| Compound | Space group | Method | Conventional cell volume (Z = 4) [Å³] | Volume per atom [Å³] |
|---|---|---|---|---|
| AlB2N3 | Fmm2 | rev-vdW-DF2 | 259.7 | 10.82 |